Simulation summary

VTiO4 (Pc); DFT-PBE; cell volume: 125.3 Å³; number of formula units Z: 2; volume per atom: 10.44 Å³
Zn2Pd3Pt3 (Pmmm); DFT-r2SCAN; cell volume: 117.6 Å³; number of formula units Z: 1
Ba2HgO3 (C2/c); DFT-PBEsol; cell volume: 910.1 Å³; number of atoms in the cell: 48
CdSnO2 (P4/nmm); DFT-PBEsol; cell volume (Z = 2): 154.6 Å³
Al5N2P2Sb (R3m); N12; cell volume (hexagonal axes): 491.6 Å³; number of atoms in the cell: 30; volume per atom: 16.39 Å³
Cr2VNb2N5 (R3m); MACE-MPA-0 (machine-learned potential); cell volume (hexagonal axes): 283.5 Å³; number of atoms in the cell: 30
rock-salt TaC; SevenNet-l3i5 (machine-learned potential); cell volume (8 atoms): 90.00 Å³
TaNbMn (Imma); vdW-DF-cx; cell volume (12 atoms): 187.9 Å³